Task: estimate the GGA-PBEsol result for Ag4AuSnBiSb (space group I212121) (remark: doubtful: the cell and its end members may not have kept one structure).
Answer: mixing enthalpy with respect to P-4m2 Ag4AuSnSb2 and P-4m2 Ag4AuSnBi2 0.947 meV/atom